{"compound": "FeI4", "space_group": "Cmmm", "method": "rVV10", "density [g/cm³]": 5.633, "mean distance to the nearest neighbour [Å]": 2.677, "lattice constant a [Å]": 8.895, "lattice constant b [Å]": 9.428, "lattice constant c [Å]": 3.962, "mean distance from the I site to its first shell of neighbours [Å]": 2.685}
{"compound": "SiTeCl", "space_group": "C2/m", "method": "r2SCAN+rVV10 shifted to the HSE06 gap", "computed onset above band gap [eV]": 0.82, "onset of direct absorption at 10 per μm [eV]": 3.52, "direct absorption at 589 nm [per μm]": 0.00, "efficiency of an ideal solar cell 0.5 μm thick by direct absorption [%]": 4.5}
{"compound": "rhombohedral CaCN2 (11-20) on top of cubic InP (110)", "method": "r2SCAN+rVV10", "work of separation [J/m²]": 0.824, "shortest distance across [Å]": 2.34, "interface dipole [eV]": -1.58}
{"compound": "Sr2Ta2O7", "space_group": "Cmcm", "system": "Ta 4f XPS peak, reference: tantalum, in space group 229", "method": "r2SCAN meta-GGA", "binding energy from the valence band top [eV]": 23.56, "binding energy shift [eV]": 1.96, "initial state part of the shift [eV]": -0.01, "screening part of the shift [eV]": 1.97}